PBEsol+DMFT predicts that Ca₂Ni₂Re [C2/m, No. 12] has a Sommerfeld constant of 13.445 mJ/(mol K²).
PBEsol+DMFT predicts that the (11-20) surface of CoGePt [P3m1, No. 156] (slab thickness = 6.1 Å) has a Sommerfeld constant of 39.87 mJ/(mol K²).
PBEsol+DMFT predicts that Al₂GaMn [P6₃/mmc, No. 194] has a Sommerfeld constant of 21.532 mJ/(mol K²).
PBEsol+DMFT gives HfNb₂Te₆ [P-31m, No. 162] a Sommerfeld constant of 15.534 mJ/(mol K²).
PBEsol+DMFT gives Co₅FePd [R3m, No. 160] a Sommerfeld constant of 104.09 mJ/(mol K²).
PBEsol+DMFT gives PtRh [R-3m] a Sommerfeld constant of 9.434 mJ/(mol K²).
PBEsol+DMFT predicts that FeGaSi2 [Cmcm] has a Sommerfeld constant of 4.484 mJ/(mol K²).
PBEsol+DMFT gives HfNb₂Si₂Zr [I4mm, No. 107] a Sommerfeld constant of 7.242 mJ/(mol K²).
PBEsol+DMFT predicts that CoSbZr₂ [P2₁/m, No. 11] has a Sommerfeld constant of 7.736 mJ/(mol K²).
PBEsol+DMFT predicts that CoGeN2 [P63/mmc] has a Sommerfeld constant of 5.448 mJ/(mol K²).
PBEsol+DMFT gives the (100) surface of FeHfNiSi₂ [I-4m2, No. 119] (slab thickness = 5.5 Å) a Sommerfeld constant of 22.415 mJ/(mol K²).
PBEsol+DMFT predicts that the (100) surface of CrO₄Sn [I-4m2, No. 119] (slab thickness = 7.6 Å) has a Sommerfeld constant of 76.62 mJ/(mol K²).